r2SCAN+rVV10 predicts that Co(0001) [P63/mmc] on top of PbI2(0001) [P63mc] [4H polytype] (remark: this method failed a lab check: work of separation) has a work of separation of 0.486 J/m². r2SCAN+rVV10 predicts that NiSi2(111) [Fm-3m] on top of SnSe2(0001) [P-3m1] (remark: this method failed a lab check: work of separation) has a work of separation of 0.78 J/m². r2SCAN+rVV10 gives TiAl3(001) [I4/mmm] on top of W(110) [Im-3m] a work of separation of 5.41 J/m², a shortest distance across of 2.62 Å and a contact potential of -0.575 eV. r2SCAN+rVV10 gives P63/mmc BN(0001) on F-43m CdSe(110) a work of separation of 0.230 J/m², a shortest distance across of 3.41 Å and an interface dipole of -0.219 eV. r2SCAN+rVV10 predicts that LaCd(111) [Pm-3m] on top of InSe(0001) [P63/mmc] (remark: this method failed a lab check: work of separation) has a work of separation of 2.20 J/m². r2SCAN+rVV10 gives Hf(10-10) [P63/mmc] on top of Sm2O2Te(101) [I4/mmm] (remark: this method failed a lab check: work of separation) a work of separation of 1.61 J/m². r2SCAN+rVV10 gives Pt2Si(112) [I4/mmm] on top of BAs(110) [F-43m] (remark: this method failed a lab check: work of separation) a work of separation of 1.92 J/m². r2SCAN+rVV10 gives Pt2Si(101) [I4/mmm] on top of ZrO2(001) [P42/nmc] (remark: this method failed a lab check: work of separation) a work of separation of 0.84 J/m². r2SCAN+rVV10 predicts that NiS(11-20) [R3m] on top of K(110) [Im-3m] has a work of separation of 1.70 J/m², a shortest distance across of 2.93 Å and a contact potential of 3.29 eV. r2SCAN+rVV10 gives Ta2B(001) [I4/mcm] on top of BaZrO3(100) [Pm-3m] (remark: this method failed a lab check: work of separation) a work of separation of 2.60 J/m². r2SCAN+rVV10 predicts that In(101)/BaF2(110) (fluorite type) (remark: this method failed a lab check: a work of adhesion's change between two substrates) has a work of separation of 0.34 J/m², a work of adhesion (at most twice the metal's surface energy) of 0.34 J/m² and a contact angle of 110 degrees. r2SCAN+rVV10 predicts that Mo(110)/MgWO4(−111) (wolframite type) (remark: this method failed a lab check: a work of adhesion's change between two substrates) has a work of separation of 1.76 J/m², a work of adhesion (at most twice the metal's surface energy) of 1.76 J/m² and a contact angle of 118 degrees.